We ran r²SCAN+rVV10 on LiH$_{2}$F$_{3}$ (space group #62) and found that its bulk over shear modulus is 1.94, its longitudinal sound speed is 5.20 km/s, its transverse sound speed is 2.87 km/s, its mean sound speed is 3.20 km/s, its Debye temperature is 478 K and its minimum lattice thermal conductivity is 1.5 W/(m K).
We ran r2SCAN meta-GGA on scheelite-type NaTcO$_{4}$ and found that its bulk over shear modulus is 2.03, its longitudinal sound speed is 3.78 km/s, its transverse sound speed is 2.06 km/s, its mean sound speed is 2.30 km/s, its Debye temperature is 286 K and its minimum lattice thermal conductivity is 0.77 W/(m K).
When TiTa5C6 (space group C2/m) is calculated with r2SCAN meta-GGA (remark: metallic, and in good metals electrons carry most of the heat), the bulk over shear modulus is 1.43, the longitudinal sound speed is 6.99 km/s, the transverse sound speed is 4.21 km/s, the mean sound speed is 4.65 km/s, the Debye temperature is 624 K and the minimum lattice thermal conductivity is 1.7 W/(m K).
We ran r2SCAN meta-GGA on Ru2Sb3Te (space group Pm) (remark: metallic, and in good metals electrons carry most of the heat) and found that its bulk over shear modulus is 1.49, its longitudinal sound speed is 5.02 km/s, its transverse sound speed is 2.99 km/s, its mean sound speed is 3.31 km/s, its Debye temperature is 351 K and its minimum lattice thermal conductivity is 0.78 W/(m K).